Calculated properties

Formula & Space group & Theory & Result \\
\hline
iron oxide Fe$_{5}$O$_{8}$ & C2/m & r²SCAN & unit cell volume 277.2 Å³; number of formula units Z 2; volume per atom 10.66 Å³ \\
silver palladium indium antimonide Ag$_{3}$Pd$_{3}$InSb & Imm2 & r²SCAN & conventional cell volume 280.7 Å³; number of formula units Z 2 \\
V$_{2}$Ti$_{2}$Si$_{2}$C & Cm & PET-OMAD-S (machine-learned potential) & unit-cell volume 180.9 Å³; number of atoms in the cell 14; volume per atom 12.92 Å³ \\
barium lanthanum copper sulfide BaLaCuS$_{3}$ & Cmcm & HSE06 & unit cell volume (24 atoms) 606.8 Å³ \\
Mg5Ni3Mn2O9 & P4/mmm & r²SCAN & unit cell volume (19 atoms) 182.8 Å³ \\
silver scandium sulfide AgScS$_{2}$ & Cmmm & r²SCAN & conventional cell volume 466.1 Å³; number of formula units Z 6 \\
La2YMg2 & Cmmm & r²SCAN & unit cell volume 307.5 Å³; number of formula units Z 2 \\
NaTiO2 & C2/m & r2SCAN+U & conventional cell volume (Z = 2) 88.32 Å³; volume per atom 11.04 Å³ \\
zincblende copper(I) bromide & - & LDA & cell volume V 170.6 Å³; number of atoms in the cell 8 \\
yttrium scandium indium selenide YSc$_{2}$In$_{3}$Se$_{6}$ & C2/m & r²SCAN & cell volume 636.4 Å³; number of formula units Z 2 \\
sodium thallium chloride NaTlCl$_{4}$ & I4$_{1}$/a & TM & conventional cell volume (Z = 4) 613.7 Å³; volume per atom 25.57 Å³ \\
NbAu$_{3}$SeTe$_{3}$ & R3m & MACE-MPA-0+D3(BJ) (machine-learned potential) & volume of the conventional unit cell (hexagonal axes) 656.5 Å³; number of atoms in the cell 24 \\